Computed values

r2SCAN predicts that CaAgGe (space group P63/mmc) (remark: doubtful) has an average DOS within approximately ±0.2 eV of the Fermi level of 0.505 states/eV per atom. rSCAN gives PbGa4Zn3Sr2 (space group #115) an average DOS within approximately ±0.2 eV of the Fermi level of 0.323 states/eV per atom. HSE06 predicts that In2Cu2NiAuZr2 (space group #115) has an average DOS within approximately ±0.2 eV of the Fermi level of 0.196 states/eV per atom. r2SCAN gives V6Ni3Pt (space group Amm2) (at 8 GPa) an average DOS within approximately ±0.2 eV of the Fermi level of 0.893 states/eV per atom. r2SCAN gives FeCaBa (space group #11) an average DOS within approximately ±0.2 eV of the Fermi level of 0.703 states/eV per atom, a spin polarisation in the vicinity of the Fermi level of -23.42 % and a largest atomic spin magnetic moment of 2.862 μB. BEEF-vdW predicts that NbTaHfC3 (space group #44) (-0.5% uniaxial strain along [100]) has an average DOS within approximately ±0.2 eV of the Fermi level of 0.300 states/eV per atom. r2SCAN gives Nb6GePt (space group #200) (remark: doubtful: the average over energy may be far from the value at the Fermi level itself, and can even change the other way) an average DOS within approximately ±0.2 eV of the Fermi level of 1.466 states/eV per atom. PBEsol gives CuPt6Zr (space group #123) an average DOS within approximately ±0.2 eV of the Fermi level of 0.852 states/eV per atom. r²SCAN+D3(BJ)+SOC predicts that Ag3Cu2 (space group #12) has an average DOS within approximately ±0.2 eV of the Fermi level of 0.266 states/eV per atom. HSE06 gives In2Ca3Ge4 (space group #12) an average DOS within approximately ±0.2 eV of the Fermi level of 0.097 states/eV per atom. r2SCAN gives Hf2NiGa (space group P4/mmm) an average DOS within approximately ±0.2 eV of the Fermi level of 0.805 states/eV per atom, an average Fermi velocity of 3.296 10⁵ m/s, a Drude ħω_p (rms average over x, y and z) of 4.496 eV, an in-plane Drude plasma frequency of 4.385 eV, a ħω_p,c of 4.711 eV and a bulk resistivity × MFP, directional mean of 10.56 10⁻¹⁶ Ω m². HSE06 gives the (11-20) face of MAX-phase GaNb2C (6.2 Å film) (remark: doubtful) an average DOS within approximately ±0.2 eV of the Fermi level of 0.397 states/eV per atom. HSE06 gives the (100) surface of Zr2Rh2Ag (space group P4/mbm) (3.7 Å film) (remark: doubtful) an average DOS within approximately ±0.2 eV of the Fermi level of 0.544 states/eV per atom. MS2 predicts that HfTaS3Se (space group #156) (on the lattice of VHfS3Se) has an average DOS within approximately ±0.2 eV of the Fermi level of 0.398 states/eV per atom. rev-vdW-DF2 gives AuCo2Fe2Ti (space group #44) (+2% biaxial strain in the (001) plane) (remark: doubtful) an average DOS within approximately ±0.2 eV of the Fermi level of 0.806 states/eV per atom, a spin polarisation in the vicinity of the Fermi level of -46.47 % and a largest atomic spin magnetic moment of 2.333 μB. HISS predicts that MgHfRh4Zn2 (space group P4/mmm) has an average DOS within approximately ±0.2 eV of the Fermi level of 0.257 states/eV per atom. LDA predicts that MoTiN (space group #157) has an average DOS within approximately ±0.2 eV of the Fermi level of 0.492 states/eV per atom. PBEsol+SOC gives WCrO3 (space group #167) an average DOS within approximately ±0.2 eV of the Fermi level of 0.676 states/eV per atom, a largest atomic spin magnetic moment of 3.825 μB and a magnitude of the largest atomic orbital magnetic moment of 0.047 μB. mBEEF predicts that BaCaAg2Sn2 (space group Imm2) (-2.25% biaxial strain in the (100) plane) has an average DOS within approximately ±0.2 eV of the Fermi level of 0.270 states/eV per atom, an E_strain of 8.336 meV/atom and a mean in-plane stress σ∥ (positive = tensile) of -2.078 GPa. HSE06 predicts that Li7Pt (space group #225) (+3% biaxial strain in the (001) plane, other dimensions held) (remark: doubtful: the k-mesh, or the interpolation on it, may be too coarse) has an average DOS within approximately ±0.2 eV of the Fermi level of 0.263 states/eV per atom. M11-L gives Mo2N (space group #166) an average DOS within approximately ±0.2 eV of the Fermi level of 0.528 states/eV per atom and an average Fermi velocity of 3.517 10⁵ m/s. r2SCAN gives the (110) surface of TaWMo2 (space group P4/mmm) (9.0 Å film) an average DOS within approximately ±0.2 eV of the Fermi level of 0.720 states/eV per atom. r2SCAN predicts that Al2GaInN3Sb (space group #6) has an average DOS within approximately ±0.2 eV of the Fermi level of 0.173 states/eV per atom. HSE06 predicts that Ag3CuIn2 (space group Pm) (+0.75% shear strain between [001] and [010]) has an average DOS within approximately ±0.2 eV of the Fermi level of 0.228 states/eV per atom, an E_strain of 0.128 meV/atom and a τ of 0.267 GPa.